According to r2SCAN+U, Cu6CrO8 (Pm-3) has a magnetic moment of 0.00 μB per atom. According to optB86b-vdW, BaSiZn (P6_3/mmc, hexagonal) has a magnetic moment of 0.00 μB per atom. According to r2SCAN+U, RbNaPuBr6 (P-31c) has a magnetic moment of 0.44 μB per atom. According to r2SCAN, In3N5W (P-1, triclinic) has a magnetic moment of 0.00 μB per atom. According to r2SCAN+rVV10, LiHgI3 (I-4) has a magnetic moment of 0.00 μB per atom. According to r2SCAN, KO6RuSrTi (Pmmm, orthorhombic) has a magnetic moment of 0.00 μB per atom. At the r2SCAN+rVV10 level, As2RaZn2 (I4/mmm, tetragonal) shows a magnetic moment of 0.00 μB per atom. At the r2SCAN+rVV10 level, C2SeU2 (C2/c, monoclinic) shows a magnetic moment of 0.00 μB per atom. According to r2SCAN, Nb2SnTi3 (Cmmm, orthorhombic) has a magnetic moment of 0.00 μB per atom. At the r2SCAN+rVV10 level, Ag4Br8Ca (R-3m, rhombohedral) shows a magnetic moment of 0.15 μB per atom. According to r2SCAN, GeS5Sr2Zn (Pca2_1, orthorhombic) has a magnetic moment of 0.00 μB per atom. At the r2SCAN level, AgCuSi (P6_3/mmc, hexagonal) shows a magnetic moment of 0.00 μB per atom.